Calculations on CaPbV2O8 in I-4m2 with r²SCAN yield a net magnetic moment μ of 0.0 μB/atom.
With r²SCAN, we obtain for La5Ni2Ag in I4/mcm a net magnetic moment μ of 0.2 μB/atom.
Calculations on Nb9Mn4Ge in I4/mcm with r²SCAN yield a net magnetic moment μ of 0.0 μB/atom.
Calculations on andradite (Ca3Fe2Si3O12) with r²SCAN+U (remark: in its own antiferromagnetic order) yield a net magnetic moment μ of 0.0 μB/atom.
With r²SCAN, we obtain for double perovskite Sr2ZnOsO6 a net magnetic moment μ of 0.2 μB/atom.
With r²SCAN+rVV10, we obtain for LuNbO3 in Pnma a net magnetic moment μ of 0.0 μB/atom.
With r²SCAN, we obtain for Nb4AlC3 MAX phase a net magnetic moment μ of 0.0 μB/atom.
With r²SCAN, we obtain for Al2CN in P-3m1 a net magnetic moment μ of 0.0 μB/atom.
Calculations on Cs3UBr6 in P21/c with r²SCAN+U yield a net magnetic moment μ of 0.3 μB/atom.
With r²SCAN, we obtain for PbLaY3Ge3O13 in P6_3 a net magnetic moment μ of 0.0 μB/atom.
Calculations on Sc7Rh2Te2 in Imm2 with r²SCAN yield a net magnetic moment μ of 0.0 μB/atom.
With r²SCAN+rVV10, we obtain for C14H26NiO6 in P-1 a net magnetic moment μ of 0.0 μB/atom.